First-principles data

## CsCl-type CoFe
DFT (r2SCAN) results
cell volume V (2 atoms): 22.87 Å³